{"compound": "1L SnS2/NbN (100) interface", "method": "r2SCAN+rVV10", "remark": "the sheet didn't stay whole", "interfacial separation d_int [Å]": 2.47, "work function Φ of the contact [eV]": 3.17, "E_vac(with sheet) − E_vac(without sheet) [eV]": 1.97}